Calculated properties

With r2SCAN+U, we obtain for NiSnF4 (P-1) a constant-volume heat capacity at 50 K of 29.4 J/(mol K), a constant-volume heat capacity at 100 K of 70.2 J/(mol K), a constant-volume heat capacity at 200 K of 115.2 J/(mol K), a constant-volume heat capacity at 298 K of 131.4 J/(mol K), a constant-volume heat capacity at 600 K of 144.6 J/(mol K) and a constant-volume heat capacity at 1000 K of 147.6 J/(mol K).

Calculations on CuFeSe2 (No. 111) with r2SCAN yield a constant-volume heat capacity at 50 K of 34.0 J/(mol K), a constant-volume heat capacity at 100 K of 66.4 J/(mol K), a constant-volume heat capacity at 200 K of 88.8 J/(mol K), a constant-volume heat capacity at 298 K of 94.4 J/(mol K), a constant-volume heat capacity at 600 K of 98.4 J/(mol K) and a constant-volume heat capacity at 1000 K of 99.2 J/(mol K).

Calculations on Sr3Te2Se (No. 71) with r2SCAN+rVV10 yield a constant-volume heat capacity at 50 K of 76.2 J/(mol K), a constant-volume heat capacity at 100 K of 123.0 J/(mol K), a constant-volume heat capacity at 200 K of 142.2 J/(mol K), a constant-volume heat capacity at 298 K of 146.4 J/(mol K), a constant-volume heat capacity at 600 K of 148.8 J/(mol K) and a constant-volume heat capacity at 1000 K of 149.4 J/(mol K).

With r2SCAN, we obtain for CsReF6 (No. 148) a constant-volume heat capacity at 50 K of 71.2 J/(mol K), a constant-volume heat capacity at 100 K of 110.4 J/(mol K), a constant-volume heat capacity at 200 K of 148.0 J/(mol K), a constant-volume heat capacity at 298 K of 168.0 J/(mol K), a constant-volume heat capacity at 600 K of 189.6 J/(mol K) and a constant-volume heat capacity at 1000 K of 196.0 J/(mol K).